Compound; Space group; Method; Remark; Result
barium arsenide BaAs3; C2/m; r2SCAN + SOC; The undoped crystal's own electrons and holes change the coefficient by 10 μV/K or more up to 10²⁰ per cm³ at 300 K, up to 10²⁰ at 600 K and up to 10²⁰ at 900 K, and the second set's often at heavier doping and lower temperature too. Those values, of which some even have their sign reversed, hang on the overlap, and on giving electrons and holes the same relaxation time. r2SCAN can close a real gap; "Seebeck coefficient S (undoped, DOS scattering, 300 K) 5 μV K⁻¹; Seebeck coefficient S (undoped, DOS scattering, 600 K) 12 μV K⁻¹; Seebeck coefficient S (undoped, DOS scattering, 900 K) 21 μV K⁻¹"
chalcopyrite CuAlSe2; -; r2SCAN + SOC; -; Seebeck coefficient S (undoped, DOS scattering, 900 K) -812 μV K⁻¹
delafossite CuTaN2; R-3m; r2SCAN + SOC; The undoped crystal's own electrons and holes change the coefficient by 10 μV/K or more up to 10¹⁸ per cm³ at 600 K and up to 10¹⁹ at 900 K, and the second set's often at heavier doping and lower temperature too. Those values hang on the gap, and on giving electrons and holes the same relaxation time. r2SCAN usually makes a gap too narrow. HSE06 gives these bands a gap of 1.45 eV; "Seebeck coefficient S (undoped, DOS scattering, 600 K) 478 μV K⁻¹; Seebeck coefficient S (undoped, DOS scattering, 900 K) 258 μV K⁻¹"
AgBi2Se3Cl; P21/m; r2SCAN + SOC; The undoped crystal's own electrons and holes change the coefficient by 10 μV/K or more up to 10¹⁸ per cm³ at 600 K and up to 10¹⁹ at 900 K, and the second set's often at heavier doping and lower temperature too. Those values hang on the gap, and on giving electrons and holes the same relaxation time. r2SCAN usually makes a gap too narrow. HSE06 gives these bands a gap of 0.81 eV; "Seebeck coefficient S (undoped, DOS scattering, 300 K) -813 μV K⁻¹; Seebeck coefficient S (undoped, DOS scattering, 600 K) -385 μV K⁻¹; Seebeck coefficient S (undoped, DOS scattering, 900 K) -227 μV K⁻¹"
strontium phosphide SrP3; C2/m; r2SCAN + SOC; The undoped crystal's own electrons and holes change the coefficient by 10 μV/K or more up to 10¹⁹ per cm³ at 300 K, up to 10²⁰ at 600 K and up to 10²⁰ at 900 K, and the second set's often at heavier doping and lower temperature too. Those values hang on the gap, and on giving electrons and holes the same relaxation time. r2SCAN can close a real gap. HSE06 gives these bands a gap of 0.31 eV; "Seebeck coefficient S (undoped, DOS scattering, 300 K) -46 μV K⁻¹; Seebeck coefficient S (undoped, DOS scattering, 600 K) -44 μV K⁻¹; Seebeck coefficient S (undoped, DOS scattering, 900 K) -36 μV K⁻¹"
ordered Sn0.5Ge0.5Te; R3m; HSE06 + SOC; -; "Seebeck coefficient S (undoped, DOS scattering, 600 K) 39 μV K⁻¹; Seebeck coefficient S (undoped, DOS scattering, 900 K) 35 μV K⁻¹"
NbIrSi; Pnma; HSE06 + SOC; -; "Seebeck coefficient S (undoped, DOS scattering, 300 K) 7 μV K⁻¹; Seebeck coefficient S (undoped, DOS scattering, 600 K) -2 μV K⁻¹; Seebeck coefficient S (undoped, DOS scattering, 900 K) -5 μV K⁻¹"
Bi3In3S8; R-3m; HSE06 + SOC; -; "Seebeck coefficient S (undoped, DOS scattering, 300 K) 11 μV K⁻¹; Seebeck coefficient S (undoped, DOS scattering, 600 K) 24 μV K⁻¹; Seebeck coefficient S (undoped, DOS scattering, 900 K) 32 μV K⁻¹"
Sr3Si2As4; C2/c; HSE06 + SOC; -; Seebeck coefficient S (undoped, DOS scattering, 900 K) -646 μV K⁻¹
sodium copper telluride NaCu3Te2; R-3m; r2SCAN + SOC; The undoped crystal's own electrons and holes change the coefficient by 10 μV/K or more up to 10¹⁸ per cm³ at 600 K and up to 10¹⁹ at 900 K, and the second set's often at heavier doping and lower temperature too. Those values, of which some even have their sign reversed, hang on the gap, and on giving electrons and holes the same relaxation time. r2SCAN usually makes a gap too narrow. HSE06 gives these bands a gap of 0.79 eV; "Seebeck coefficient S (undoped, DOS scattering, 300 K) -666 μV K⁻¹; Seebeck coefficient S (undoped, DOS scattering, 600 K) -349 μV K⁻¹; Seebeck coefficient S (undoped, DOS scattering, 900 K) -239 μV K⁻¹"
As2SeS2; P21/c; HSE06 + SOC; -; Seebeck coefficient S (undoped, DOS scattering, 900 K) -898 μV K⁻¹
bismuth telluride Bi8Te9; R-3m; HSE06 + SOC; -; "Seebeck coefficient S (undoped, DOS scattering, 600 K) -44 μV K⁻¹; Seebeck coefficient S (undoped, DOS scattering, 900 K) -50 μV K⁻¹"
Ag2MgGeTe4; I-42m; r2SCAN + SOC; The undoped crystal's own electrons and holes change the coefficient by 10 μV/K or more up to 10¹⁸ per cm³ at 300 K, up to 10¹⁹ at 600 K and up to 10²⁰ at 900 K, and the second set's often at heavier doping and lower temperature too. Those values, of which some even have their sign reversed, hang on the gap, and on giving electrons and holes the same relaxation time. r2SCAN usually makes a gap too narrow. HSE06 gives these bands a gap of 0.60 eV; "Seebeck coefficient S (undoped, DOS scattering, 300 K) -321 μV K⁻¹; Seebeck coefficient S (undoped, DOS scattering, 600 K) -167 μV K⁻¹; Seebeck coefficient S (undoped, DOS scattering, 900 K) -106 μV K⁻¹"
magnesium tin silicide Mg6Sn2Si; Immm; r2SCAN + SOC; The undoped crystal's own electrons and holes change the coefficient by 10 μV/K or more up to 10¹⁸ per cm³ at 300 K, up to 10¹⁹ at 600 K and up to 10²⁰ at 900 K, and the second set's often at heavier doping and lower temperature too. Those values, of which some even have their sign reversed, hang on the gap, and on giving electrons and holes the same relaxation time. r2SCAN usually makes a gap too narrow. HSE06 gives these bands a gap of 0.26 eV; "Seebeck coefficient S (undoped, DOS scattering, 300 K) 76 μV K⁻¹; Seebeck coefficient S (undoped, DOS scattering, 600 K) 17 μV K⁻¹; Seebeck coefficient S (undoped, DOS scattering, 900 K) -16 μV K⁻¹"
silver tantalum vanadium sulfide Ag6TaVS8; P-4m2; HSE06 + SOC; -; Seebeck coefficient S (undoped, DOS scattering, 900 K) 1039 μV K⁻¹